First-principles data

| Compound | Space group | Case | Functional | Remark | Result |
|---|---|---|---|---|---|
| CuLaSrS₃ | Pnma, orthorhombic | - | DFT-r2SCAN | - | bulk-to-shear modulus ratio 1.82; speed of longitudinal sound waves 4.98 km s⁻¹; shear sound velocity 2.80 km s⁻¹; average elastic wave velocity v_m 3.12 km s⁻¹; Debye temperature (Θ_D) 329 K; lower limit of lattice thermal conductivity 0.74 W m-1 K-1 |
| Co₄VGe₂ | R3̄m, rhombohedral | - | DFT-r2SCAN | - | modulus of rigidity (G) 71.4 GPa; Young's modulus (Y) 187 GPa; Poisson ratio 0.31; ρ_calc 8.21 g/cc; inverse volume compressibility 166 GPa; universal anisotropy 0.53 |
| BaGe₄O₉ | P321, trigonal | - | DFT-r2SCAN | signs depend on the cell's orientation | d11 coefficient -1.3 pC/N; d14 coefficient 0.8 pC/N |
| ZrAs₂ | Pnma, orthorhombic | - | HSE06 with spin–orbit coupling | - | thermopower of the undoped material at 300 K assuming DOS-proportional scattering 1 uV/K; thermopower of the undoped material at 600 K assuming DOS-proportional scattering 10 uV/K; thermopower of the undoped material at 900 K assuming DOS-proportional scattering 16 uV/K |
| Pa₂Se₄I | Ima2, orthorhombic | - | DFT-HSE06 | - | calculated E_gap 1.33 eV |
| CuAgIr₄ | Amm2, orthorhombic | -1.2% uniaxial strain parallel to [010] | DFT-PBEsol | - | mean atomic volume 14.0 Å³/atom |
| BaZrB₂O₆ | R3̄, rhombohedral | point defect Hᵢ | DFT-HSE06 | - | (+1/−1) thermodynamic transition level above the valence band edge 3.67 eV; (+1/−1) thermodynamic transition level below the conduction band edge 2.39 eV |
| K₂Nd(NO₃)₅·2H₂O | Fdd2, orthorhombic | - | r2SCAN shifted to the HSE06 gap | 4f levels left out | E_onset (direct absorption, α = 1/μm) 5.64 eV; calculated blueshift of the absorption onset from the bandgap 0.04 eV; E_onset (direct absorption, α = 10/μm) 6.51 eV; α_direct at λ = 589 nm 0.00 per μm; ideal PCE at 0.5 μm absorber thickness (direct transitions only) 0.0 % |